Computed values

* K2CoF2Br2 (C2/m), +1% biaxial strain in the (001) plane: PBEsol+DMFT largest lasting moment of a d shell in the paramagnet 2.952 μB, largest instantaneous moment of a d shell 2.965 μB
* tetragonal Cr5MgSe8 (#119): PBEsol+DMFT largest lasting moment of a d shell in the paramagnet 4.120 μB, largest instantaneous moment of a d shell 4.239 μB
* hexagonal Al2FeSc6 (#189): PBEsol+DMFT largest lasting moment of a d shell in the paramagnet 0.209 μB, largest instantaneous moment of a d shell 1.779 μB, mass enhancement of the quasiparticles 1.035
* CoPd4In3 (P2/m), -0.8% biaxial strain in the (001) plane: PBEsol+DMFT largest lasting moment of a d shell in the paramagnet 1.470 μB, largest instantaneous moment of a d shell 1.768 μB, mass enhancement of the quasiparticles 4.467
* Sc6Co3AsP2 (C2), at 7.5 GPa: PBEsol+DMFT largest lasting moment of a d shell in the paramagnet 0.206 μB, largest instantaneous moment of a d shell 1.413 μB, mass enhancement of the quasiparticles 1.245
* monoclinic Fe2MnSiGe (#10): PBEsol+DMFT largest lasting moment of a d shell in the paramagnet 3.049 μB, largest instantaneous moment of a d shell 3.314 μB
* cubic ZnPtRhSc (#216): PBEsol+DMFT largest lasting moment of a d shell in the paramagnet 0.070 μB, largest instantaneous moment of a d shell 1.122 μB, mass enhancement of the quasiparticles 1.057
* orthorhombic NiCo8Fe2Mn (#35), (010) face, 10.5 Å film: PBEsol+DMFT largest lasting moment of a d shell in the paramagnet 2.615 μB, largest instantaneous moment of a d shell 3.028 μB
* triclinic V2O3F3 (#1): PBEsol+DMFT largest lasting moment of a d shell in the paramagnet 0.872 μB, largest instantaneous moment of a d shell 1.579 μB
* trigonal manganese silicon telluride (Mn3Si2Te6) (#163): PBEsol+DMFT (remark: not the ground state) largest lasting moment of a d shell in the paramagnet 4.085 μB, largest instantaneous moment of a d shell 4.155 μB
* VSb2 (I4/mcm): PBEsol+DMFT largest lasting moment of a d shell in the paramagnet 0.502 μB, largest instantaneous moment of a d shell 1.950 μB, mass enhancement of the quasiparticles 1.410
* hexagonal Co4WTi (#187), substitutional Sc impurity at the Ti site, 1 in 6: PBEsol+DMFT largest lasting moment of a d shell in the paramagnet 0.405 μB, largest instantaneous moment of a d shell 1.617 μB
* Zn3V2O8 (Cmce), Cu substituting for V, 1 in 4: PBEsol+DMFT largest lasting moment of a d shell in the paramagnet 0.048 μB, largest instantaneous moment of a d shell 0.792 μB
* rhombohedral PtMo3SeS3Te4 (#160): PBEsol+DMFT largest lasting moment of a d shell in the paramagnet 0.000 μB, largest instantaneous moment of a d shell 1.734 μB, mass enhancement of the quasiparticles 1.030
* Co3AgAl3 (I4mm): PBEsol+DMFT largest lasting moment of a d shell in the paramagnet 1.329 μB, largest instantaneous moment of a d shell 1.780 μB, mass enhancement of the quasiparticles 2.624
* cubic FeCo2Si (#225), -3.6% uniaxial strain along [001]: PBEsol+DMFT largest lasting moment of a d shell in the paramagnet 2.474 μB, largest instantaneous moment of a d shell 2.691 μB
* trigonal TiSn2Se6 (#162): PBEsol+DMFT largest lasting moment of a d shell in the paramagnet 0.076 μB, largest instantaneous moment of a d shell 1.413 μB, mass enhancement of the quasiparticles 1.058
* trigonal diiron silicide (Fe2Si) (#164), +1.6% uniaxial strain along [0001], other dimensions held: PBEsol+DMFT largest lasting moment of a d shell in the paramagnet 2.316 μB, largest instantaneous moment of a d shell 2.585 μB
* NbW3S4Te4 (Pm), Se substituting for S (site 2 of 4), 1 in 8: PBEsol+DMFT largest lasting moment of a d shell in the paramagnet 0.143 μB, largest instantaneous moment of a d shell 1.697 μB
* monoclinic ZrNbSe2Te2 (#12): PBEsol+DMFT largest lasting moment of a d shell in the paramagnet 0.272 μB, largest instantaneous moment of a d shell 1.762 μB, mass enhancement of the quasiparticles 1.131
* cubic AlCoMn2 (#216), substitutional Li impurity at the Mn site (next to 4 Co and 4 Mn), 1 in 16: PBEsol+DMFT largest lasting moment of a d shell in the paramagnet 3.199 μB, largest instantaneous moment of a d shell 3.445 μB
* trigonal VMo3Se4Te4 (#156): PBEsol+DMFT largest lasting moment of a d shell in the paramagnet 0.701 μB, largest instantaneous moment of a d shell 1.947 μB
* rhombohedral Pd3Co (#166), at 5 GPa: PBEsol+DMFT largest lasting moment of a d shell in the paramagnet 1.808 μB, largest instantaneous moment of a d shell 2.027 μB, mass enhancement of the quasiparticles 3.202
* cubic AlFe2Hf (#225), -1% uniaxial strain along [110]: PBEsol+DMFT largest lasting moment of a d shell in the paramagnet 0.455 μB, largest instantaneous moment of a d shell 1.715 μB, mass enhancement of the quasiparticles 1.555